DFT results

We ran r2SCAN on CoLa2Mg [P4/mmm] and found that its interband ε2 (0.5 eV) is 41, its interband ε2 (0.75 eV) is 32, its interband ε2 (1 eV) is 29, its interband ε2 (1.25 eV) is 22, its interband ε2 (1.5 eV) is 20 and its interband ε2 (2 eV) is 20.

When RhSn8Sr2 [P4/mmm] is calculated with r2SCAN, the interband ε2 (0.5 eV) is 117, the interband ε2 (0.75 eV) is 103, the interband ε2 (1 eV) is 80, the interband ε2 (1.25 eV) is 59, the interband ε2 (1.5 eV) is 40 and the interband ε2 (2 eV) is 24.

We ran r2SCAN on Al6Co [Cmcm] and found that its interband ε2 (0.5 eV) is 105, its interband ε2 (0.75 eV) is 85, its interband ε2 (1 eV) is 62, its interband ε2 (1.25 eV) is 55, its interband ε2 (1.5 eV) is 49 and its interband ε2 (2 eV) is 37.

We ran r2SCAN on ScCoNi2C [P4/mmm] and found that its interband ε2 (3 eV) is 12 and its interband ε2 (5 eV) is 9.4.